Formula & Space group & Functional & Result \\
\hline
SnLaRbS$_4$ & P2$_1$/m & r²SCAN+rVV10 shifted to the HSE06 gap & lowest photon energy with direct absorption coefficient α$_{dir}$ ≥ 1 μm⁻¹ 3.33 eV; computed onset energy in excess of the band gap E$_g$ 0.26 eV; lowest photon energy with direct absorption coefficient α$_{dir}$ ≥ 10 μm⁻¹ 4.04 eV; coefficient of direct absorption for 589 nm light 0.00 per μm; η$_{max}$ of an ideal 0.5 μm thick solar cell (direct transitions only) 1.9 % \\
Co$_2$As$_2$O$_7$ & Cm & r²SCAN+U shifted to the HSE06 gap & lowest photon energy with direct absorption coefficient α$_{dir}$ ≥ 1 μm⁻¹ 4.19 eV; computed onset energy in excess of the band gap E$_g$ 0.40 eV; lowest photon energy with direct absorption coefficient α$_{dir}$ ≥ 10 μm⁻¹ 5.25 eV; coefficient of direct absorption for 589 nm light 0.00 per μm; η$_{max}$ of an ideal 0.5 μm thick solar cell (direct transitions only) 0.1 % \\
RbAgSrCl4 & P21/m & r²SCAN+rVV10 shifted to the HSE06 gap & lowest photon energy with direct absorption coefficient α$_{dir}$ ≥ 1 μm⁻¹ 4.99 eV; computed onset energy in excess of the band gap E$_g$ 0.34 eV; lowest photon energy with direct absorption coefficient α$_{dir}$ ≥ 10 μm⁻¹ 6.33 eV; coefficient of direct absorption for 589 nm light 0.00 per μm; η$_{max}$ of an ideal 0.5 μm thick solar cell (direct transitions only) 0.0 % \\
CoZnSi$_2$O$_6$ & Pbca & r²SCAN+U shifted to the HSE06 gap & lowest photon energy with direct absorption coefficient α$_{dir}$ ≥ 1 μm⁻¹ 4.98 eV; computed onset energy in excess of the band gap E$_g$ 0.06 eV; lowest photon energy with direct absorption coefficient α$_{dir}$ ≥ 10 μm⁻¹ 6.62 eV; coefficient of direct absorption for 589 nm light 0.00 per μm; η$_{max}$ of an ideal 0.5 μm thick solar cell (direct transitions only) 0.0 % \\
ScI3 & R-3 & r²SCAN+rVV10 shifted to the HSE06 gap & lowest photon energy with direct absorption coefficient α$_{dir}$ ≥ 1 μm⁻¹ 3.29 eV; computed onset energy in excess of the band gap E$_g$ 0.25 eV; lowest photon energy with direct absorption coefficient α$_{dir}$ ≥ 10 μm⁻¹ 3.35 eV; coefficient of direct absorption for 589 nm light 0.00 per μm; η$_{max}$ of an ideal 0.5 μm thick solar cell (direct transitions only) 2.1 % \\
ScCo$_2$RbCl$_8$ & C2/m & r²SCAN+U+rVV10 shifted to the HSE06 gap & lowest photon energy with direct absorption coefficient α$_{dir}$ ≥ 1 μm⁻¹ 4.28 eV; computed onset energy in excess of the band gap E$_g$ 0.06 eV; lowest photon energy with direct absorption coefficient α$_{dir}$ ≥ 10 μm⁻¹ 4.68 eV; coefficient of direct absorption for 589 nm light 0.00 per μm; η$_{max}$ of an ideal 0.5 μm thick solar cell (direct transitions only) 0.0 % \\
MoZrSc$_2$O$_8$ & Cmmm & r²SCAN shifted to the HSE06 gap & lowest photon energy with direct absorption coefficient α$_{dir}$ ≥ 1 μm⁻¹ 3.55 eV; computed onset energy in excess of the band gap E$_g$ 0.63 eV; lowest photon energy with direct absorption coefficient α$_{dir}$ ≥ 10 μm⁻¹ 3.93 eV; coefficient of direct absorption for 589 nm light 0.00 per μm; η$_{max}$ of an ideal 0.5 μm thick solar cell (direct transitions only) 1.6 % \\
ZnSe3O9 & Cc & r²SCAN shifted to the HSE06 gap & lowest photon energy with direct absorption coefficient α$_{dir}$ ≥ 1 μm⁻¹ 4.98 eV; computed onset energy in excess of the band gap E$_g$ 0.13 eV; lowest photon energy with direct absorption coefficient α$_{dir}$ ≥ 10 μm⁻¹ 5.06 eV; coefficient of direct absorption for 589 nm light 0.00 per μm; η$_{max}$ of an ideal 0.5 μm thick solar cell (direct transitions only) 0.0 % \\
C6H7N3O & C2/c & r²SCAN+rVV10 shifted to the HSE06 gap & lowest photon energy with direct absorption coefficient α$_{dir}$ ≥ 1 μm⁻¹ 3.78 eV; computed onset energy in excess of the band gap E$_g$ 0.15 eV; lowest photon energy with direct absorption coefficient α$_{dir}$ ≥ 10 μm⁻¹ 3.85 eV; coefficient of direct absorption for 589 nm light 0.00 per μm; η$_{max}$ of an ideal 0.5 μm thick solar cell (direct transitions only) 0.3 % \\
LiPuO$_6$As & P-1 & r²SCAN shifted to the HSE06 gap & lowest photon energy with direct absorption coefficient α$_{dir}$ ≥ 1 μm⁻¹ 3.46 eV; computed onset energy in excess of the band gap E$_g$ 0.05 eV; lowest photon energy with direct absorption coefficient α$_{dir}$ ≥ 10 μm⁻¹ 4.40 eV; coefficient of direct absorption for 589 nm light 0.00 per μm; η$_{max}$ of an ideal 0.5 μm thick solar cell (direct transitions only) 1.1 % \\
CaB$_2$O$_4$ & P6$_3$ & r²SCAN shifted to the HSE06 gap & lowest photon energy with direct absorption coefficient α$_{dir}$ ≥ 1 μm⁻¹ 8.04 eV; computed onset energy in excess of the band gap E$_g$ 0.20 eV; lowest photon energy with direct absorption coefficient α$_{dir}$ ≥ 10 μm⁻¹ 8.57 eV; coefficient of direct absorption for 589 nm light 0.00 per μm; η$_{max}$ of an ideal 0.5 μm thick solar cell (direct transitions only) 0.0 % \\
NaSnBF$_6$ & P1 & r²SCAN shifted to the HSE06 gap & lowest photon energy with direct absorption coefficient α$_{dir}$ ≥ 1 μm⁻¹ 6.28 eV; computed onset energy in excess of the band gap E$_g$ 0.64 eV; lowest photon energy with direct absorption coefficient α$_{dir}$ ≥ 10 μm⁻¹ 6.34 eV; coefficient of direct absorption for 589 nm light 0.00 per μm; η$_{max}$ of an ideal 0.5 μm thick solar cell (direct transitions only) 0.0 % \\
CoSr$_2$O$_2$Cl$_2$ & I4/mmm & r²SCAN+U shifted to the HSE06 gap & lowest photon energy with direct absorption coefficient α$_{dir}$ ≥ 1 μm⁻¹ 4.22 eV; computed onset energy in excess of the band gap E$_g$ 0.14 eV; lowest photon energy with direct absorption coefficient α$_{dir}$ ≥ 10 μm⁻¹ 5.12 eV; coefficient of direct absorption for 589 nm light 0.00 per μm; η$_{max}$ of an ideal 0.5 μm thick solar cell (direct transitions only) 0.0 % \\
SiO$_2$ & Ama2 & r²SCAN shifted to the HSE06 gap & lowest photon energy with direct absorption coefficient α$_{dir}$ ≥ 1 μm⁻¹ 9.17 eV; computed onset energy in excess of the band gap E$_g$ 1.62 eV; lowest photon energy with direct absorption coefficient α$_{dir}$ ≥ 10 μm⁻¹ 9.54 eV; coefficient of direct absorption for 589 nm light 0.00 per μm; η$_{max}$ of an ideal 0.5 μm thick solar cell (direct transitions only) 0.0 % \\
BaSrMgS3 & Pnma & r²SCAN+rVV10 shifted to the HSE06 gap & lowest photon energy with direct absorption coefficient α$_{dir}$ ≥ 1 μm⁻¹ 3.83 eV; computed onset energy in excess of the band gap E$_g$ 0.41 eV; lowest photon energy with direct absorption coefficient α$_{dir}$ ≥ 10 μm⁻¹ 4.41 eV; coefficient of direct absorption for 589 nm light 0.00 per μm; η$_{max}$ of an ideal 0.5 μm thick solar cell (direct transitions only) 0.3 % \\
KCs$_2$BO$_3$ & C2 & r²SCAN shifted to the HSE06 gap & lowest photon energy with direct absorption coefficient α$_{dir}$ ≥ 1 μm⁻¹ 4.84 eV; computed onset energy in excess of the band gap E$_g$ 0.81 eV; lowest photon energy with direct absorption coefficient α$_{dir}$ ≥ 10 μm⁻¹ 5.57 eV; coefficient of direct absorption for 589 nm light 0.00 per μm; η$_{max}$ of an ideal 0.5 μm thick solar cell (direct transitions only) 0.0 % \\
ZnHPO4·H2O & P-1 & r²SCAN+rVV10 shifted to the HSE06 gap & lowest photon energy with direct absorption coefficient α$_{dir}$ ≥ 1 μm⁻¹ 7.42 eV; computed onset energy in excess of the band gap E$_g$ 1.07 eV; lowest photon energy with direct absorption coefficient α$_{dir}$ ≥ 10 μm⁻¹ 8.36 eV; coefficient of direct absorption for 589 nm light 0.00 per μm; η$_{max}$ of an ideal 0.5 μm thick solar cell (direct transitions only) 0.0 % \\
TaInMg$_2$O$_6$ & R3 & r²SCAN shifted to the HSE06 gap & lowest photon energy with direct absorption coefficient α$_{dir}$ ≥ 1 μm⁻¹ 5.79 eV; computed onset energy in excess of the band gap E$_g$ 0.26 eV; lowest photon energy with direct absorption coefficient α$_{dir}$ ≥ 10 μm⁻¹ 5.98 eV; coefficient of direct absorption for 589 nm light 0.00 per μm; η$_{max}$ of an ideal 0.5 μm thick solar cell (direct transitions only) 0.0 % \\
SrCl$_2$F$_2$ & C2/m & r²SCAN shifted to the HSE06 gap & lowest photon energy with direct absorption coefficient α$_{dir}$ ≥ 1 μm⁻¹ 5.03 eV; computed onset energy in excess of the band gap E$_g$ 0.53 eV; lowest photon energy with direct absorption coefficient α$_{dir}$ ≥ 10 μm⁻¹ 6.19 eV; coefficient of direct absorption for 589 nm light 0.00 per μm; η$_{max}$ of an ideal 0.5 μm thick solar cell (direct transitions only) 0.0 % \\
EuRbCs$_2$F$_6$ & P2$_1$/c & r²SCAN shifted to the HSE06 gap & lowest photon energy with direct absorption coefficient α$_{dir}$ ≥ 1 μm⁻¹ 7.25 eV; computed onset energy in excess of the band gap E$_g$ 1.97 eV; lowest photon energy with direct absorption coefficient α$_{dir}$ ≥ 10 μm⁻¹ 8.26 eV; coefficient of direct absorption for 589 nm light 0.00 per μm; η$_{max}$ of an ideal 0.5 μm thick solar cell (direct transitions only) 0.0 % \\
BaCu4TiO(PO4)4 & P4/nmm & r²SCAN shifted to the HSE06 gap & lowest photon energy with direct absorption coefficient α$_{dir}$ ≥ 1 μm⁻¹ 4.24 eV; computed onset energy in excess of the band gap E$_g$ 0.10 eV; lowest photon energy with direct absorption coefficient α$_{dir}$ ≥ 10 μm⁻¹ 4.33 eV; coefficient of direct absorption for 589 nm light 0.00 per μm; η$_{max}$ of an ideal 0.5 μm thick solar cell (direct transitions only) 0.0 % \\
CsMg2In2Cl7 & R32 & r²SCAN+rVV10 shifted to the HSE06 gap & lowest photon energy with direct absorption coefficient α$_{dir}$ ≥ 1 μm⁻¹ 4.33 eV; computed onset energy in excess of the band gap E$_g$ 0.33 eV; lowest photon energy with direct absorption coefficient α$_{dir}$ ≥ 10 μm⁻¹ 4.34 eV; coefficient of direct absorption for 589 nm light 0.00 per μm; η$_{max}$ of an ideal 0.5 μm thick solar cell (direct transitions only) 0.0 % \\
HfNa$_2$I$_6$ & R-3 & r²SCAN shifted to the HSE06 gap with spin–orbit coupling & lowest photon energy with direct absorption coefficient α$_{dir}$ ≥ 1 μm⁻¹ 2.87 eV; computed onset energy in excess of the band gap E$_g$ 0.12 eV; lowest photon energy with direct absorption coefficient α$_{dir}$ ≥ 10 μm⁻¹ 3.12 eV; coefficient of direct absorption for 589 nm light 0.00 per μm; η$_{max}$ of an ideal 0.5 μm thick solar cell (direct transitions only) 6.1 % \\
Fr4ICl3 & Cmmm & r²SCAN+rVV10 shifted to the HSE06 gap & lowest photon energy with direct absorption coefficient α$_{dir}$ ≥ 1 μm⁻¹ 4.95 eV; computed onset energy in excess of the band gap E$_g$ 0.18 eV; lowest photon energy with direct absorption coefficient α$_{dir}$ ≥ 10 μm⁻¹ 5.82 eV; coefficient of direct absorption for 589 nm light 0.00 per μm; η$_{max}$ of an ideal 0.5 μm thick solar cell (direct transitions only) 0.0 % \\
SnAlBrCl$_4$ & C2/m & r²SCAN+rVV10 shifted to the HSE06 gap & lowest photon energy with direct absorption coefficient α$_{dir}$ ≥ 1 μm⁻¹ 4.28 eV; computed onset energy in excess of the band gap E$_g$ 0.05 eV; lowest photon energy with direct absorption coefficient α$_{dir}$ ≥ 10 μm⁻¹ 4.33 eV; coefficient of direct absorption for 589 nm light 0.00 per μm; η$_{max}$ of an ideal 0.5 μm thick solar cell (direct transitions only) 0.0 % \\
Ba7Ca2Mn3V2O20 & R-3m & r²SCAN+U shifted to the HSE06 gap & lowest photon energy with direct absorption coefficient α$_{dir}$ ≥ 1 μm⁻¹ 3.91 eV; computed onset energy in excess of the band gap E$_g$ 0.33 eV; lowest photon energy with direct absorption coefficient α$_{dir}$ ≥ 10 μm⁻¹ 4.50 eV; coefficient of direct absorption for 589 nm light 0.00 per μm; η$_{max}$ of an ideal 0.5 μm thick solar cell (direct transitions only) 0.1 % \\
IrAgCaF$_6$ & P-31c & r²SCAN shifted to the HSE06 gap & lowest photon energy with direct absorption coefficient α$_{dir}$ ≥ 1 μm⁻¹ 4.20 eV; computed onset energy in excess of the band gap E$_g$ 0.29 eV; lowest photon energy with direct absorption coefficient α$_{dir}$ ≥ 10 μm⁻¹ 5.43 eV; coefficient of direct absorption for 589 nm light 0.00 per μm; η$_{max}$ of an ideal 0.5 μm thick solar cell (direct transitions only) 0.0 % \\
Al$_2$Se$_2$S & Imm2 & r²SCAN+rVV10 shifted to the HSE06 gap & lowest photon energy with direct absorption coefficient α$_{dir}$ ≥ 1 μm⁻¹ 3.78 eV; computed onset energy in excess of the band gap E$_g$ 0.61 eV; lowest photon energy with direct absorption coefficient α$_{dir}$ ≥ 10 μm⁻¹ 4.79 eV; coefficient of direct absorption for 589 nm light 0.00 per μm; η$_{max}$ of an ideal 0.5 μm thick solar cell (direct transitions only) 0.4 % \\
LiCmF$_4$ & I4$_1$/a & r²SCAN shifted to the HSE06 gap & lowest photon energy with direct absorption coefficient α$_{dir}$ ≥ 1 μm⁻¹ 7.56 eV; computed onset energy in excess of the band gap E$_g$ 0.05 eV; lowest photon energy with direct absorption coefficient α$_{dir}$ ≥ 10 μm⁻¹ 7.81 eV; coefficient of direct absorption for 589 nm light 0.00 per μm; η$_{max}$ of an ideal 0.5 μm thick solar cell (direct transitions only) 0.0 % \\
C15H17BrN2O4 & P21 & r²SCAN+rVV10 shifted to the HSE06 gap & lowest photon energy with direct absorption coefficient α$_{dir}$ ≥ 1 μm⁻¹ 5.62 eV; computed onset energy in excess of the band gap E$_g$ 0.06 eV; lowest photon energy with direct absorption coefficient α$_{dir}$ ≥ 10 μm⁻¹ 5.81 eV; coefficient of direct absorption for 589 nm light 0.00 per μm; η$_{max}$ of an ideal 0.5 μm thick solar cell (direct transitions only) 0.0 % \\
Na$_3$EuC$_3$O$_9$ & Ama2 & r²SCAN shifted to the HSE06 gap & lowest photon energy with direct absorption coefficient α$_{dir}$ ≥ 1 μm⁻¹ 2.84 eV; computed onset energy in excess of the band gap E$_g$ 0.05 eV; lowest photon energy with direct absorption coefficient α$_{dir}$ ≥ 10 μm⁻¹ 2.91 eV; coefficient of direct absorption for 589 nm light 0.00 per μm; η$_{max}$ of an ideal 0.5 μm thick solar cell (direct transitions only) 6.2 % \\
C$_{12}$H$_{12}$CdO$_6$ & C2/c & r²SCAN+rVV10 shifted to the HSE06 gap & lowest photon energy with direct absorption coefficient α$_{dir}$ ≥ 1 μm⁻¹ 3.13 eV; computed onset energy in excess of the band gap E$_g$ 0.01 eV; lowest photon energy with direct absorption coefficient α$_{dir}$ ≥ 10 μm⁻¹ 3.18 eV; coefficient of direct absorption for 589 nm light 0.00 per μm \\